Simulation summary

formula & symmetry & system & functional & remark & isotropic average of the lattice thermal conductivity tensor at 300 K [W/m-K] & κ$_{lat}$ ⊥ c at 300 K [W/m-K] & κ$_{L}$,c(300 K) [W/m-K] & isotopically pure lattice thermal conductivity κ$_{pure}$ at 300 K, averaged over x, y and z [W/m-K] \\
\hline
AsLi$_{2}$PZn$_{2}$ & P$\bar{4}$m2, #115 & 1/1 SL & PET-MAD-S 1.6+D3(BJ) (machine-learned potential) & doubtful & 8.998 & 9.270 & 8.456 & 9.170 \\